compound, symmetry, functional, remark, result
YBi(PO₄)₂, I4̄m2, DFT (r2SCAN), -, dE_g/dT due to thermal expansion at room temperature -0.08 meV/K; zero-point lattice expansion (ZPLE) contribution to the band gap ZPR -28 meV; implicit (lattice dilation) shift of E_g at room temperature from its static-lattice value -42 meV
Na₃In(PO₄)₂, C2/m, DFT (r2SCAN), -, dE_g/dT due to thermal expansion at room temperature -0.21 meV/K; zero-point lattice expansion (ZPLE) contribution to the band gap ZPR -53 meV; implicit (lattice dilation) shift of E_g at room temperature from its static-lattice value -93 meV
CeHf₃O₈, P1̄, DFT (r2SCAN), -, (∂E_g/∂T)_V at room temperature -0.44 meV/K; electron-phonon zero-point renormalization of the band gap (fixed lattice) -1021 meV; fixed-lattice el-ph ΔE_g(300 K) including ZPR -1087 meV
Hf₃TiO₈, P1̄, DFT (r2SCAN), -, (∂E_g/∂T)_V at room temperature -0.55 meV/K; electron-phonon zero-point renormalization of the band gap (fixed lattice) -703 meV; fixed-lattice el-ph ΔE_g(300 K) including ZPR -792 meV
wurtzite CdS, -, DFT (r2SCAN), -, dE_g/dT due to thermal expansion at room temperature -0.03 meV/K; zero-point lattice expansion (ZPLE) contribution to the band gap ZPR -11 meV; implicit (lattice dilation) shift of E_g at room temperature from its static-lattice value -14 meV
tetragonal BaO₂, -, DFT (r2SCAN), -, (∂E_g/∂T)_V at room temperature 0.03 meV/K; electron-phonon zero-point renormalization of the band gap (fixed lattice) -350 meV; fixed-lattice el-ph ΔE_g(300 K) including ZPR -313 meV
HfZrO4, Cmmm, DFT (r2SCAN), -, dE_g/dT due to thermal expansion at room temperature -0.03 meV/K; zero-point lattice expansion (ZPLE) contribution to the band gap ZPR -18 meV; implicit (lattice dilation) shift of E_g at room temperature from its static-lattice value -20 meV
TlDyP2Se6, P21, DFT (r2SCAN), 4f levels left out, (∂E_g/∂T)_V at room temperature -0.72 meV/K; electron-phonon zero-point renormalization of the band gap (fixed lattice) -107 meV; fixed-lattice el-ph ΔE_g(300 K) including ZPR -270 meV
Mg₃HgS₄, Pmn2₁, DFT (r2SCAN), -, bandgap temperature coefficient dE_g/dT at room temperature -0.79 meV/K; zero-point motion correction to the bandgap -198 meV; vibrational correction to the energy gap at room temperature including zero-point motion -334 meV; E_g(300 K) − E_g(0 K) -136 meV; average high-frequency dielectric constant ε_∞ 4.50
hexagonal GaTe, P6₃/mmc, DFT (r2SCAN), -, (∂E_g/∂T)_V at room temperature -0.23 meV/K; electron-phonon zero-point renormalization of the band gap (fixed lattice) -29 meV; fixed-lattice el-ph ΔE_g(300 K) including ZPR -84 meV
wurtz-stannite Cu₂HgSiS₄, -, DFT (r2SCAN), -, bandgap temperature coefficient dE_g/dT at room temperature -0.23 meV/K; zero-point motion correction to the bandgap -84 meV; vibrational correction to the energy gap at room temperature including zero-point motion -121 meV; E_g(300 K) − E_g(0 K) -37 meV; average high-frequency dielectric constant ε_∞ 8.10
perovskite YScO₃, -, DFT (r2SCAN), -, dE_g/dT due to thermal expansion at room temperature -0.11 meV/K; zero-point lattice expansion (ZPLE) contribution to the band gap ZPR -22 meV; implicit (lattice dilation) shift of E_g at room temperature from its static-lattice value -44 meV